First-principles data

Pd-Cu-Bi compound Pd₂CuBi (Fm3̄m) by r²SCAN => total DOS at the Fermi energy calculated with SOC 0.36 per eV per atom
Y-Pd-Pt-Al compound Y₂Pd₃PtAl₂ (P3m1) by r²SCAN => mean Bader charge on yttrium atoms 1.78 e, mean Bader charge on palladium atoms -1.50 e, mean Bader charge on platinum atoms -2.23 e, mean Bader charge on aluminum atoms 1.58 e
YCuOS (R3̄m) by MACE-MPA-0 (machine-learned potential) => volume per atom 15.9 Å³ per atom
Ba2RuRhSi2 (P-4m2) by r2SCAN+rVV10 (remark: metallic, and in good metals electrons carry most of the heat) => bulk-to-shear modulus ratio 1.59, speed of longitudinal sound waves 3.36 km s⁻¹, transverse elastic wave velocity vt 1.96 km s⁻¹, average elastic wave velocity vm 2.18 km s⁻¹, TD 214 K, lower limit of lattice thermal conductivity 0.44 W m⁻¹ K⁻¹
magnesium zinc sulfide MgZn₃S₄ (P4̄3m), temperature: 300, grain: 20, mass of: Mg, mass: 65.4 by Boltzmann equation in r2SCAN, with Mg's mass set to 65.4 => orientationally averaged lattice thermal conductivity κ_lat with boundary scattering in 20 nm grains and the mass of one element changed (r²SCAN-BTE, T = 300 K) 3.83 W m⁻¹ K⁻¹
platinum nickel silicide PtNiSi (P4/nmm) by r²SCAN => mean density of states in a window of roughly ±0.2 eV centred on EF 0.106 states/eV per atom, direction-averaged Drude plasma frequency 3.708 eV, intraband plasma energy for polarisation parallel to the basal plane 3.884 eV, intraband plasma frequency ωp (E ∥ c) 3.328 eV, direction-averaged ρλ 29.08 10⁻¹⁶ Ω m², resistivity–mean free path product in the basal plane 26.61 10⁻¹⁶ Ω m²
ZnScGaO4 (Imma), at 600 K by r²SCAN => 50% thermal conductivity accumulation frequency at 100 nm grain size 85 1/cm, 90% thermal conductivity accumulation frequency at 100 nm grain size 254 1/cm
La₁₀Si₈O₃(101̄0) (P6/mmm) grown on zinc metavanadate (101̄) (C2/m) by r2SCAN+rVV10 (remark: this method failed a lab check: work of separation) => ideal work of separation 2.44 J m⁻²
FeSi-type RuGe, B_Ge center by r2SCAN with HSE06 band edges => (0/-1) thermodynamic transition level above the valence band edge 0.01 eV, (0/-1) thermodynamic transition level below the conduction band edge 0.60 eV
Y-Hf-Au compound YHfAu₄ (P4/mmm), (100) surface, terminated by half a layer of HfAu₂ over YAu₂ by r²SCAN => E_surf 1.60 J m⁻²
C₂H₈Co₃O₁₀S₂ (P2₁/c) by r2SCAN+rVV10 => magnetic moment per atom 0.00 Bohr magnetons per atom
silver manganese scandium sulfide Ag₃MnSc₃S₈ (R3̄m) by r²SCAN (remark: has imaginary modes) => most imaginary phonon frequency -22 1/cm
Ag₂BiSbO₄ (C2), at the lattice parameters of K₂BiSbO₄ by PBEsol => lowest zone-centre optic mode frequency (negative when imaginary) 34.48 1/cm
AuTe₂F(201̄) slab (Cm), terminated by Te over Au by r2SCAN+rVV10 => workfunction 3.76 eV
Ag₅HgSbO₆ (P3̄1c) by r²SCAN => principal component of the electric field gradient at the antimony site -0.69 ×10²¹ V/m², asymmetry parameter of the electric field gradient at Sb 0.00, magnitude of the Sb quadrupole coupling constant 9.11 MHz, highest pure quadrupole resonance frequency of antimony 2.73 MHz, principal component of the electric field gradient at the oxygen site 6.95 ×10²¹ V/m², asymmetry parameter of the electric field gradient at O 0.20
melt-quenched amorphous aluminum silicon boron oxide (Al₀.₅₅Si₀.₄B₀.₀₅O₁.₇) by r2SCAN+rVV10 (remark: a learned potential made the glass) => mass per unit volume 2.66 g/cm3
Ca-Pb compound CaPb₃ (Pm3̄m) by PBEsol => bulk elastic modulus 44 GPa
barium trisulfide (100) (P4̄2₁m) grown on rubidium hexachlorotellurate (111) (Fm3̄m) by r2SCAN+rVV10 => ideal work of separation 0.259 J m⁻², closest atomic contact across the interface 3.18 Å, interface dipole potential 1.06 eV
Y2ScGa9 (P4/mmm) by r²SCAN => 450 nm reflectance 70 %, 550 nm reflectance 72 %, 633 nm reflectance 69 %, 650 nm reflectance 69 %
4H-silicon carbide, (Cl_C–Sc_Si) defect complex by r²SCAN => relative energy of the most stable configuration found at 3.15 Å separation (q = +2, closest pair set to zero) 0.52 eV, relative energy of the most stable configuration found at 3.61 Å separation (q = +2, closest pair set to zero) 1.07 eV, relative energy of the most stable configuration found at 4.4 Å separation (q = +2, closest pair set to zero) 1.30 eV
Ti₈C₅(0001) (R3̄m) grown on YPt₂(111) (Fd3̄m) by r2SCAN+rVV10 => ideal work of separation 4.75 J m⁻², closest atomic contact across the interface 2.65 Å, contact potential difference V_CPD -0.23 eV
lanthanum copper oxide LaCuO₂ (P6₃/mmc) by LDA => conduction-band effective mass 0.92 m_e
Nb-Cr-Co compound Nb₂CrCo₃ (R3̄m) by r²SCAN => orbital-resolved DOS at EF for Nb 4d (eV⁻¹ per Nb atom) 0.89, orbital-resolved DOS at EF for Cr 3d (eV⁻¹ per Cr atom) 0.82, orbital-resolved DOS at EF for Co 3d (eV⁻¹ per Co atom) 0.87
Mn-Ru-Ir compound Mn₂RuIr (P4/mmm) by r²SCAN => imaginary dielectric function ε2 (interband only) at 3 eV 27, imaginary dielectric function ε2 (interband only) at 5 eV 7.9